compound	space group	case	functional	result
Mo₄Ti₃Ta	Pmmm, orthorhombic	-	r²SCAN+SOC	heat of formation -0.06 eV/atom
Ni4Pd2O9	P-3c1	-	r²SCAN+U	mean Bader atomic volume of nickel 8.0 Å³; mean Bader atomic volume of palladium 11.0 Å³; mean Bader atomic volume of oxygen 10.5 Å³
Al₂CuRu	Fm3̄m, cubic	-	HSE06	electronic DOS in a window of about ±0.2 eV centered on the Fermi energy 0.300 states/eV per atom; mean carrier speed at the Fermi energy 9.312 10⁵ m/s
RbZn₂BO₃Cl₂	R32, rhombohedral	electrons in the conduction band	HSE06 + spin-orbit coupling	max. power factor/τ (T = 300 K) 2.9 ×10¹⁰ W/(m K² s); max. power factor/τ (T = 600 K) 8.0 ×10¹⁰ W/(m K² s); max. power factor/τ (T = 900 K) 14 ×10¹⁰ W/(m K² s)